farringtonite (Mg3(PO4)2) by r2SCAN meta-GGA -> Pugh's ductility index (B/G) 1.79, v_l 7.20 km/s, shear wave velocity 4.07 km/s, mean sound velocity v_m 4.53 km/s, θ_Debye 586 K, minimum phonon thermal conductivity 1.6 W/(m·K)